DFT results

According to r²SCAN, monoclinic PtNiGe2 (11-1) (space group No. 11) has an adsorption energy of whole H2O in r2SCAN of -0.53 eV.